Simulation summary

Crystal & Symmetry & Case & experimental value & Functional & Remark & Result \\
\hline
monoclinic Fr$_{2}$HgPoS & P2$_{1}$/m, monoclinic & - & - & r2SCAN+rVV10 & - & E above hull 0.0 meV per atom; crystallographic density D$_{x}$ 6.56 g cm⁻³; formation energy E$_{f}$ calculated with spin–orbit coupling (SOC) -0.846 eV per atom \\
orthorhombic Sr$_{2}$Nb$_{2}$O$_{7}$ & Ima2, orthorhombic & - & - & r²SCAN & - & B$_{0}$ 132 GPa \\
beta-Ga2O3 & C2/m & - & electronic permittivity 3.53 (β) & r²SCAN & - & Raman shift Δν̃ of the most intense peak 200 cm-1; percentage share of the strongest Raman line in the spectrum's area 27; Raman scattering efficiency of the most intense mode 35 ×10⁻⁹ per cm per sr; spectrally integrated Raman efficiency (all bands) 130 ×10⁻⁹ per cm per sr; Tr(ε$_{∞}$)/3 3.77 \\
trigonal Ca$_{2}$MgH$_{6}$ & P$\bar{3}$m1, trigonal & - & - & r²SCAN & - & formation energy from the elements -0.49 eV per atom \\
Gd2Ti2O7 & Cmc21 & (010) surface, ending in O over Gd & - & r²SCAN & - & mean of the two principal surface stresses (tension positive) 1.3 N/m \\
monoclinic K$_{3}$Rb$_{3}$H$_{4}$Cl$_{2}$ & C2, monoclinic & - & - & GGA-PBEsol & - & ε$_{s}$ 9.2 \\
tetragonal VFe$_{8}$ & I4/mmm, tetragonal & -1.5% biaxial strain parallel to (001) & - & GGA-PBEsol & doubtful & lattice parameter along the a axis 8.236 Å; c-axis length 2.888 Å; crystallographic density D$_{x}$ 8.436 g cm⁻³; mean NN distance 2.414 Å; d$_{min}$(V–first shell) 2.422 Å; longest center-to-vertex distance in the V coordination polyhedron 2.422 Å \\
HfTiTa14 & Cmmm & - & - & r²SCAN & - & shortest Ta–Ta distance 2.79 Å; d$_{NN}$(Hf–Ta) 2.87 Å; d$_{NN}$(Ti–Ta) 2.87 Å \\
rhombohedral Cu$_{2}$MnCr$_{3}$O$_{8}$ & R$\bar{3}$m, rhombohedral & - & - & r2SCAN+U & - & O 2p electron count per atom (filled states) 5.0; occupied O 2p band center relative to the Fermi level -4.68 eV \\
rhombohedral Sn$_{3}$P$_{4}$ & R$\bar{3}$m, rhombohedral & (11$\bar{2}$0) slab, film 8.2 angstroms in thickness & - & HSE & - & computed band gap E$_{g}$ 0.27 eV \\
orthorhombic La$_{2}$Rh$_{2}$CuGe$_{3}$ & Amm2, orthorhombic & - & - & r²SCAN & - & B$_{0}$ 111 GPa \\
monoclinic CrTa$_{4}$ZrB$_{6}$ & P2/m, monoclinic & - & - & HSE & - & formation energy from the elements -0.46 eV per atom \\
Bi2Te3 & P-3m1 & - & - & r2SCAN+rVV10 & - & avg. Bader charge (Bi) 0.78 e; avg. Bader charge (Te) -0.52 e \\
rhombohedral In$_{4}$BP$_{5}$ & R3m, rhombohedral & - & - & MS1 & - & formation energy from the elements 0.00 eV per atom \\
Ti4Ru3Cu3 & P2/m & - & - & r²SCAN & - & crystallographic density D$_{x}$ 8.19 g cm⁻³; formation energy ΔE$_{cp}$ relative to the most competing phases 145 meV per atom; cohesive energy of the solid 5.33 eV per atom; electronic DOS g(E$_{F}$) 0.74 per eV per atom \\
monoclinic MgSF & C2/m, monoclinic & - & - & SevenNet-0 (machine-learned potential) & without LO-TO splitting & maximum zone-center phonon frequency (no LO-TO splitting) 420 cm-1 \\
Sn4OSe3 & Pmn21 & - & - & r2SCAN+rVV10 shifted to the HSE06 gap & - & computed optical absorption onset relative to E$_{g}$ 0.70 eV; direct absorption edge (α = 10 μm⁻¹) 1.72 eV; direct-transition absorption coefficient α(589 nm) 23 per μm; ideal PCE at 0.5 μm absorber thickness (direct transitions only) 14.1 % \\
Si$_{0.3}$C$_{0.34}$N$_{0.19}$H$_{0.17}$ glass (mass density 2.119 g cm⁻³) & - & - & - & r2SCAN+rVV10 & a learned potential made the glass & harmonic c$_{V}$ at 100 K 0.216 kJ/(kg K); harmonic c$_{V}$ at 150 K 0.390 kJ/(kg K); harmonic c$_{V}$ at 200 K 0.553 kJ/(kg K); harmonic c$_{V}$ at 250 K 0.698 kJ/(kg K); harmonic c$_{V}$ at 300 K 0.822 kJ/(kg K); harmonic c$_{V}$ at 400 K 1.01 kJ/(kg K) \\
D019 WCo3 & P63/mmc & +1.5% biaxial strain in the (10-10) plane & - & r2SCAN+rVV10 & - & net magnetization 0.47 μ_B/atom \\
tetragonal Rb$_{3}$Li$_{2}$GaMo$_{4}$O$_{16}$ & I$\bar{4}$2d, tetragonal & - & - & r²SCAN & - & averaged Rb self-IFC 29 N/m; averaged Li self-IFC 75 N/m; averaged Ga self-IFC 376 N/m; averaged Mo self-IFC 984 N/m; averaged O self-IFC 268 N/m \\
monoclinic Ca$_{6}$Ni$_{5}$O$_{15}$ & P2$_{1}$, monoclinic & - & - & r2SCAN+U & - & mean atomic volume 11.4 Å^3/atom \\
CsSiH5 & Imma & - & - & r²SCAN & - & electron effective mass m* 0.46 m_0 \\
AgBiCr2O8 & I-4 & Bi vacancy, in equilibrium with the phases into which the crystal would decompose & - & r2SCAN with HSE06 band edges & further charges may be stable; By its imaginary polar vibration the perfect crystal would distort at 0 K, and these numbers are for the undistorted form & defect formation energy of the +1 charge state for E$_{F}$ at the valence band edge 3.58 eV; defect formation energy of the -1 charge state for E$_{F}$ at the valence band edge 5.02 eV; defect formation energy of the -3 charge state for E$_{F}$ at the valence band edge 6.17 eV \\
tetragonal Pt$_{4}$Cu & I4/m, tetragonal & - & - & HISS & - & lowest zone-centre optic mode frequency (negative when imaginary) 112.3 cm-1 \\
cubic Y$_{4}$Rh$_{7}$Bi$_{6}$ & Im$\bar{3}$m, cubic & - & - & r²SCAN & - & formation energy from the elements -0.65 eV per atom \\
Ti2Si2O7 & C2/m & +0.75% uniaxial strain along [010] & - & vdW-DF & - & computed band gap E$_{g}$ 0.00 eV \\
orthorhombic Hf$_{2}$Zn$_{3}$Ga$_{3}$ & Pmmm, orthorhombic & - & - & r²SCAN & - & modulus of rigidity (G) 79.3 GPa; Young's modulus 194 GPa; Poisson's ratio ν 0.23; crystallographic density D$_{x}$ 9.86 g cm⁻³; B 118 GPa; elastic anisotropy (universal index) 0.01 \\
monoclinic Rb$_{2}$NaCo(CN)$_{6}$ & P2$_{1}$/c, monoclinic & - & - & r²SCAN & - & r2SCAN gap without SOC 4.85 eV \\
CoMn3N4 & I-42m & - & - & r²SCAN & - & on-site magnetic moment m_Co -1.94 Bohr magnetons; on-site magnetic moment m_N -0.16 Bohr magnetons \\
trigonal Si$_{3}$N$_{4}$(10$\bar{1}$0) grown on rhombohedral SbI$_{3}$(01$\bar{1}$2) & - & - & - & r2SCAN+rVV10 with HSE06 band edges & - & valence band offset of the film with respect to the substrate -0.751 eV; conduction band offset of the film with respect to the substrate 3.20 eV \\
orthorhombic ordered K$_{0.5}$Li$_{0.5}$Br & Cmcm, orthorhombic & - & - & HSE & - & computed band gap E$_{g}$ 5.64 eV \\
tetragonal GdYZr$_{2}$Sb$_{2}$ & I4mm, tetragonal & - & - & r2SCAN+rVV10 & - & shortest Zr–Zr distance 3.01 Å; d$_{NN}$(Zr–Sb) 3.05 Å; d$_{NN}$(Y–Sb) 3.11 Å; d$_{NN}$(Gd–Sb) 3.12 Å \\